First-principles data

Crystal, Space group, Case, Theory, Remark, Result
YCoAl, No. 62, -, DFT-r2SCAN, -, second-order elastic constant C11 146 GPa; second-order elastic constant C12 60.7 GPa; second-order elastic constant C13 43.5 GPa; second-order elastic constant C22 120 GPa; second-order elastic constant C23 66.7 GPa; second-order elastic constant C33 134 GPa
Cu3(TeO3)2F2, No. 12, -, r2SCAN+U+rVV10, -, E above hull 75 meV per atom; density ρ 5.19 g/cc; energy of formation including the spin-orbit interaction -1.148 eV atom⁻¹
Na2Be5Zn3P6, Cm, -, DFT-PBEsol, -, volume per atom 15.7 Å3/atom
BaEuCu2Sb2, P-3m1, -, r2SCAN+rVV10, -, αs (opaque sample) 59 %; visible light transmission (VLT) through a 10 nm film 22 %; width of the hyperbolic frequency range 0.00 eV; ⟨ε2^inter⟩ (800–2500 nm) 4.5
Ag2CdSiTe3Se, No. 8, n-type carriers, r2SCAN+SOC, "The undoped crystal's own electrons and holes change the coefficient by 10 μV/K or more up to 10¹⁸ per cm³ at 900 K, and the second set's often at heavier doping and lower temperature too. Those values hang on the gap, and on giving electrons and holes the same relaxation time. r2SCAN usually makes a gap too narrow. HSE06 gives these bands a gap of 1.01 eV", S at carrier concentration 1e+18 cm⁻³ and T = 900 K -321 μV K⁻¹; S at carrier concentration 1e+19 cm⁻³ and T = 900 K -238 μV K⁻¹; S at carrier concentration 1e+20 cm⁻³ and T = 900 K -134 μV K⁻¹
Tl4TiSnO6, No. 2, -, r2SCAN+U, -, calculated minimum direct energy gap 1.61 eV; calculated band gap with SOC 1.41 eV
Sc2TiGa9, No. 123, "V_Ga× center (site 1 of 4), 24-atom simulation cell", DFT-r2SCAN, -, average outward displacement of the defect's nearest neighbors -0.081 angstrom; displacement d_max of the most displaced host atom 0.160 angstrom
BaSr3Sc2Ga2O10, No. 190, -, DFT-r2SCAN, -, volume per atom 15.6 Å3/atom